Calculated properties

Q: What does PET-OMat-S (machine-learned potential) give for ScVO3 (R3c)?
A: The conventional cell volume (hexagonal axes, 30 atoms) is 338.3 Å³.

Q: What does r²SCAN+U give for triclinic SrAg₂PuCl₈ (P1̄, triclinic)?
A: The volume of the conventional unit cell (Z = 1) is 343.2 Å³.

Task: estimate the PET-OMAD-S+D3(BJ) (machine-learned potential) result for monoclinic W₄Se₃STe₄ (Cm, monoclinic).
Answer: volume of the conventional unit cell 503.1 Å³, number of atoms in the cell 24 and volume per atom 20.96 Å³

Q: What does PET-OMat-S (machine-learned potential) give for hexagonal V₅Ge₃ (P6₃/mcm, hexagonal)?
A: The unit cell volume is 225.6 Å³ and the number of atoms in the cell is 16.

Task: estimate the DFT (PBEsol) result for BaCu2Se2 (Pnma).
Answer: unit-cell volume 419.9 Å³ and number of formula units Z 4

Task: estimate the PET-OMAD-S+D3(BJ) (machine-learned potential) result for tetragonal K₂AlTlTe₄ (I4̄2m, tetragonal).
Answer: volume of the unit cell (Z = 2) 479.2 Å³

Q: What does SCAN+rVV10 give for tetragonal ZrNbCN (P4/mmm, tetragonal)?
A: The cell volume (4 atoms) is 46.42 Å³.

Task: estimate the DFT (PBE) result for rhombohedral Ag (R3̄m, rhombohedral).
Answer: volume of the unit cell (hexagonal axes) 160.5 Å³, number of atoms in the cell 9 and volume per atom 17.83 Å³

Task: estimate the r²SCAN+rVV10 result for Ga2Te5 (Pnnm).
Answer: conventional cell volume 461.3 Å³ and number of atoms in the cell 14

Q: What does mBEEF give for cubic Y₂C₃ (I4̄3d, cubic)?
A: The unit cell volume is 562.7 Å³ and the number of formula units Z is 8.

Q: What does DFT (r2SCAN) give for monoclinic Ba₂ZnCd₃Al₂Si₂ (C2, monoclinic)?
A: The unit-cell volume is 477.6 Å³ and the number of formula units Z is 2.

Task: estimate the SevenNet-0 (machine-learned potential) result for cubic ReNiSn (P4̄3m, cubic).
Answer: unit cell volume 204.5 Å³ and number of formula units Z 4

Task: estimate the r²SCAN+rVV10 result for Sc3ZrO (P4/mmm).
Answer: volume of the unit cell (Z = 1) 93.50 Å³

Task: estimate the DFT (LDA) result for Ti2PBi (P63/mmc).
Answer: unit cell volume 142.3 Å³ and number of formula units Z 2

Q: What does HSE03+SOC give for orthorhombic MgTaCu₂ (Pmmm, orthorhombic)?
A: The cell volume is 60.71 Å³ and the number of atoms in the cell is 4.

Task: estimate the DFT (r2SCAN) result for cubic V₂SiO₄ (Fd3̄m, cubic).
Answer: unit cell volume 552.7 Å³ and number of formula units Z 8

Task: estimate the SevenNet-l3i5 (machine-learned potential) result for orthorhombic CdSiH₃F₃ (Pmmm, orthorhombic).
Answer: unit cell volume 116.4 Å³ and number of atoms in the cell 8

Task: estimate the r²SCAN+D3(BJ) result for trigonal HgB₂C₈N₈ (P3̄m1, trigonal).
Answer: conventional cell volume 312.3 Å³, number of atoms in the cell 19 and volume per atom 16.44 Å³

Task: estimate the DFT (PBEsol) result for MgCdTe2 (R3m).
Answer: unit cell volume (hexagonal axes, 12 atoms) 405.6 Å³

Task: estimate the DFT (PBE) result for monoclinic CoAsO₄ (P2₁/c, monoclinic).
Answer: unit cell volume (12 atoms) 111.7 Å³

Task: estimate the PBE+D3(BJ) result for Ga4SeS3 (P3m1).
Answer: cell volume 177.6 Å³ and number of atoms in the cell 8

Q: What does r²SCAN+U give for rhombohedral GaCrO₂ (R3̄m, rhombohedral)?
A: The conventional cell volume (hexagonal axes) is 134.9 Å³ and the number of formula units Z is 3.

Task: estimate the HISS result for orthorhombic Ta₅Fe (Cmmm, orthorhombic).
Answer: unit-cell volume 200.8 Å³ and number of formula units Z 2

Q: What does PET-OMat-S (machine-learned potential) give for monoclinic In₆Te₂S (C2/m, monoclinic)?
A: The unit cell volume is 572.7 Å³ and the number of formula units Z is 2.

Q: What does DFT (PBEsol) give for tetragonal In₃Te (P4/mmm, tetragonal)?
A: The unit cell volume is 109.1 Å³ and the number of atoms in the cell is 4.

Task: estimate the DFT (r2SCAN) result for tetragonal Sr₂Au₃AlGe₄ (P4̄m2, tetragonal).
Answer: conventional cell volume (10 atoms) 212.1 Å³ and volume per atom 21.21 Å³

Task: estimate the DFT (r2SCAN) result for orthorhombic Pd₄Mn₅PtNi₄ (Amm2, orthorhombic) (remark: not the ground state).
Answer: unit cell volume 385.5 Å³, number of formula units Z 2 and volume per atom 13.77 Å³

Q: What does PET-MAD-S 1.6 (machine-learned potential) give for HfSiO4 (Cmmm)?
A: The unit cell volume is 121.2 Å³ and the number of atoms in the cell is 12.

Q: What does r²SCAN+rVV10 give for triclinic LiCu₄B₁₀C₁₀N₁₀I₅ (P1, triclinic)?
A: The volume of the unit cell (80 atoms) is 1120 Å³.

Task: estimate the DFT (r2SCAN) result for PbSi6 (P-3m1).
Answer: cell volume V (77 atoms) 1689 Å³

Q: What does r²SCAN+rVV10 give for monoclinic Be₃ReO₂(OH)N₂ (Pm, monoclinic)?
A: The volume of the conventional unit cell is 153.0 Å³, the number of atoms in the cell is 20 and the volume per atom is 7.650 Å³.

Task: estimate the r²SCAN+rVV10 result for triclinic Cs₂PtTe₂S (P1, triclinic).
Answer: unit cell volume 426.1 Å³, number of formula units Z 2 and volume per atom 35.51 Å³